Computed values

With r²SCAN+rVV10, we obtain for Cs2CdSnTe4 (space group No. 121) a distance to the next valence band of 0.00 eV.

Calculations on C6H7ClO3 (space group No. 62) with r²SCAN+rVV10 yield a distance to the next valence band of 0.00 eV.

With r²SCAN+rVV10, we obtain for C4H7ON (space group No. 2) a distance to the next valence band of 0.02 eV.

With DFT (r2SCAN), we obtain for Sr4ZrN4 (space group P-1) a distance to the next valence band of 0.09 eV.